{"compound": "Ge3Si", "space_group": "R3m", "system": "+2% biaxial strain in the (0001) plane", "method": "evGW0@r2SCAN", "calculated bandgap [eV]": 0.6}
{"compound": "Ta3Tc gate on Al2O3", "method": "r2SCAN with HSE06 band edges", "remark": "a learned potential made the glass; doubtful", "E_F − E_v at the interface [eV]": 4.562}
{"compound": "NaCoF3", "space_group": "Cmcm", "system": "(110) surface, 5.7 Å film", "method": "DFT-HSE06", "max. atomic spin moment m_s [μ_B]": 2.669}
{"compound": "Rb2Zn3S4", "space_group": "Ibam", "system": "(001) surface, ending in half a plane of Rb over 2 S, from the bulk band edges", "method": "DFT-r2SCAN", "CBM depth below vacuum [eV]": -0.5}
{"compound": "monoclinic Li4FeRuO6", "space_group": "C2, #5", "method": "DFT-HSE06", "calculated bandgap [eV]": 2.5}
{"compound": "SnC2N2O2", "space_group": "P-1", "method": "DFT-HSE06", "remark": "doubtful: it includes the strain energy of another functional's geometry", "ΔH_f [eV atom⁻¹]": -0.5}
{"compound": "orthorhombic Fr2FeSe2", "space_group": "Ibam, #72", "method": "r2SCAN+rVV10", "Fe-site μ_spin magnitude (incl. SOC) [μ_B]": 3.37, "total m_s (with SOC) [μB per formula unit]": 3.99}
{"compound": "a-Sn0.75Ga0.13Zn0.12Ox", "method": "r2SCAN+rVV10", "remark": "a learned potential made the glass; this method failed its lab check; its conductivities tend to be low", "AF thermal conductivity at 600 K [W/(m K)]": 0.934}